Simulation summary

Task: estimate the r²SCAN shifted to the HSE06 gap result for Th2(BO4)(PO4) (space group P21/c).
Answer: onset of direct absorption at 1 per μm 6.70 eV, calculated onset above band gap 0.04 eV, onset of direct absorption at 10 per μm 6.92 eV, direct absorption at 589 nm 0.00 per μm and efficiency of an ideal solar cell 0.5 μm thick by direct absorption 0.0 %

Q: What does r²SCAN+rVV10 shifted to the HSE06 gap give for Rb2ThI5Br (space group I4mm)?
A: The onset of direct absorption at 1 per μm is 3.95 eV, the calculated onset above band gap is 0.17 eV, the onset of direct absorption at 10 per μm is 4.21 eV, the direct absorption at 589 nm is 0.00 per μm and the efficiency of an ideal solar cell 0.5 μm thick by direct absorption is 0.1 %.

Task: estimate the r²SCAN+U+rVV10 shifted to the HSE06 gap result for Fr3CoO3 (space group P21/m).
Answer: onset of direct absorption at 1 per μm 3.32 eV, calculated onset above band gap 0.15 eV, onset of direct absorption at 10 per μm 3.84 eV, direct absorption at 589 nm 0.00 per μm and efficiency of an ideal solar cell 0.5 μm thick by direct absorption 1.9 %

Task: estimate the r²SCAN shifted to the HSE06 gap result for NaIn2F7 (space group Cmmm).
Answer: onset of direct absorption at 1 per μm 6.54 eV, calculated onset above band gap 0.50 eV, onset of direct absorption at 10 per μm 7.49 eV, direct absorption at 589 nm 0.00 per μm and efficiency of an ideal solar cell 0.5 μm thick by direct absorption 0.0 %

Task: estimate the r²SCAN+rVV10 shifted to the HSE06 gap result for AgHI (space group C2/m).
Answer: onset of direct absorption at 1 per μm 3.27 eV, calculated onset above band gap 0.01 eV, onset of direct absorption at 10 per μm 4.15 eV, direct absorption at 589 nm 0.00 per μm and efficiency of an ideal solar cell 0.5 μm thick by direct absorption 2.4 %

Task: estimate the r²SCAN shifted to the HSE06 gap result for NdPO4 (space group P6222) (remark: 4f levels left out).
Answer: onset of direct absorption at 1 per μm 7.37 eV, calculated onset above band gap 0.35 eV, onset of direct absorption at 10 per μm 7.64 eV, direct absorption at 589 nm 0.00 per μm and efficiency of an ideal solar cell 0.5 μm thick by direct absorption 0.0 %

Q: What does r²SCAN shifted to the HSE06 gap give for hafnium germanate (space group I41/amd)?
A: The onset of direct absorption at 1 per μm is 6.45 eV, the calculated onset above band gap is 0.19 eV, the onset of direct absorption at 10 per μm is 7.19 eV, the direct absorption at 589 nm is 0.00 per μm and the efficiency of an ideal solar cell 0.5 μm thick by direct absorption is 0.0 %.

Task: estimate the r²SCAN shifted to the HSE06 gap result for KBi3O4I2 (space group Amm2).
Answer: onset of direct absorption at 1 per μm 3.08 eV, calculated onset above band gap 0.42 eV, direct absorption at 589 nm 0.00 per μm and efficiency of an ideal solar cell 0.5 μm thick by direct absorption 3.1 %

Q: What does r²SCAN shifted to the HSE06 gap give for Sr5Ag2F12 (space group C2/m)?
A: The onset of direct absorption at 1 per μm is 5.51 eV, the calculated onset above band gap is 0.87 eV, the onset of direct absorption at 10 per μm is 7.28 eV, the direct absorption at 589 nm is 0.00 per μm and the efficiency of an ideal solar cell 0.5 μm thick by direct absorption is 0.0 %.

Task: estimate the r²SCAN shifted to the HSE06 gap result for Ba2ZrF8 (space group Pnma).
Answer: onset of direct absorption at 1 per μm 8.54 eV, calculated onset above band gap 0.07 eV, onset of direct absorption at 10 per μm 9.21 eV, direct absorption at 589 nm 0.00 per μm and efficiency of an ideal solar cell 0.5 μm thick by direct absorption 0.0 %

Q: What does r²SCAN+rVV10 shifted to the HSE06 gap give for KSr3Br7 (space group C2/m)?
A: The onset of direct absorption at 1 per μm is 5.41 eV, the calculated onset above band gap is 0.35 eV, the onset of direct absorption at 10 per μm is 6.24 eV, the direct absorption at 589 nm is 0.00 per μm and the efficiency of an ideal solar cell 0.5 μm thick by direct absorption is 0.0 %.

Task: estimate the r²SCAN shifted to the HSE06 gap result for NaCdInF6 (space group P42nm).
Answer: onset of direct absorption at 1 per μm 6.82 eV, calculated onset above band gap 0.72 eV, onset of direct absorption at 10 per μm 7.32 eV, direct absorption at 589 nm 0.00 per μm and efficiency of an ideal solar cell 0.5 μm thick by direct absorption 0.0 %

Task: estimate the r²SCAN+U shifted to the HSE06 gap result for RbCe2Br7 (space group Cmmm).
Answer: onset of direct absorption at 1 per μm 4.98 eV, calculated onset above band gap 0.75 eV, onset of direct absorption at 10 per μm 5.87 eV, direct absorption at 589 nm 0.00 per μm and efficiency of an ideal solar cell 0.5 μm thick by direct absorption 0.0 %

Task: estimate the r²SCAN shifted to the HSE06 gap result for potassium chlorosulfate (space group Pnma).
Answer: onset of direct absorption at 1 per μm 6.41 eV, calculated onset above band gap 0.33 eV, onset of direct absorption at 10 per μm 6.86 eV, direct absorption at 589 nm 0.00 per μm and efficiency of an ideal solar cell 0.5 μm thick by direct absorption 0.0 %

Q: What does r²SCAN+U shifted to the HSE06 gap give for BaSr2CrO5 (space group I4/mcm)?
A: The onset of direct absorption at 1 per μm is 3.35 eV, the calculated onset above band gap is 0.14 eV, the onset of direct absorption at 10 per μm is 3.47 eV, the direct absorption at 589 nm is 0.00 per μm and the efficiency of an ideal solar cell 0.5 μm thick by direct absorption is 1.2 %.

Task: estimate the r²SCAN+rVV10 shifted to the HSE06 gap result for C22H20N2O3 (space group P1).
Answer: onset of direct absorption at 1 per μm 3.16 eV, calculated onset above band gap 0.00 eV, onset of direct absorption at 10 per μm 4.82 eV, direct absorption at 589 nm 0.00 per μm and efficiency of an ideal solar cell 0.5 μm thick by direct absorption 0.6 %

Q: What does r²SCAN shifted to the HSE06 gap give for Cs2Pt(IO3)6 (space group R-3)?
A: The onset of direct absorption at 1 per μm is 4.10 eV, the calculated onset above band gap is 0.06 eV, the onset of direct absorption at 10 per μm is 4.69 eV, the direct absorption at 589 nm is 0.00 per μm and the efficiency of an ideal solar cell 0.5 μm thick by direct absorption is 0.0 %.

Q: What does r²SCAN+rVV10 shifted to the HSE06 gap give for NaAgReCl6 (space group P-31c)?
A: The onset of direct absorption at 1 per μm is 2.86 eV, the calculated onset above band gap is 0.11 eV, the onset of direct absorption at 10 per μm is 3.19 eV, the direct absorption at 589 nm is 0.00 per μm and the efficiency of an ideal solar cell 0.5 μm thick by direct absorption is 6.2 %.

Q: What does r²SCAN+rVV10 shifted to the HSE06 gap give for ordered CaI1.5Br0.5 (space group P-3m1)?
A: The onset of direct absorption at 1 per μm is 5.04 eV, the calculated onset above band gap is 0.23 eV, the onset of direct absorption at 10 per μm is 5.48 eV, the direct absorption at 589 nm is 0.00 per μm and the efficiency of an ideal solar cell 0.5 μm thick by direct absorption is 0.0 %.

Q: What does r²SCAN shifted to the HSE06 gap give for rubidium calcium carbonate fluoride (space group P-6m2)?
A: The onset of direct absorption at 1 per μm is 7.78 eV, the calculated onset above band gap is 1.63 eV, the onset of direct absorption at 10 per μm is 8.65 eV, the direct absorption at 589 nm is 0.00 per μm and the efficiency of an ideal solar cell 0.5 μm thick by direct absorption is 0.0 %.

Task: estimate the r²SCAN shifted to the HSE06 gap result for Tb3Si2O6Cl5 (space group C2/m) (remark: 4f levels left out).
Answer: onset of direct absorption at 1 per μm 6.42 eV, calculated onset above band gap 0.24 eV, onset of direct absorption at 10 per μm 6.76 eV, direct absorption at 589 nm 0.00 per μm and efficiency of an ideal solar cell 0.5 μm thick by direct absorption 0.0 %

Q: What does r²SCAN+rVV10 shifted to the HSE06 gap give for RbBiZn2Br8 (space group R-3)?
A: The onset of direct absorption at 1 per μm is 3.75 eV, the calculated onset above band gap is 0.16 eV, the onset of direct absorption at 10 per μm is 4.05 eV, the direct absorption at 589 nm is 0.00 per μm and the efficiency of an ideal solar cell 0.5 μm thick by direct absorption is 0.4 %.

Task: estimate the r²SCAN+U+rVV10 shifted to the HSE06 gap result for Tl2MnGeBr6 (space group R-3).
Answer: onset of direct absorption at 1 per μm 3.35 eV, calculated onset above band gap 0.29 eV, onset of direct absorption at 10 per μm 3.62 eV, direct absorption at 589 nm 0.00 per μm and efficiency of an ideal solar cell 0.5 μm thick by direct absorption 2.1 %

Task: estimate the r²SCAN shifted to the HSE06 gap+SOC result for Pb2(BO3)Br (space group P321).
Answer: onset of direct absorption at 1 per μm 4.00 eV, calculated onset above band gap 0.09 eV, onset of direct absorption at 10 per μm 4.21 eV, direct absorption at 589 nm 0.00 per μm and efficiency of an ideal solar cell 0.5 μm thick by direct absorption 0.0 %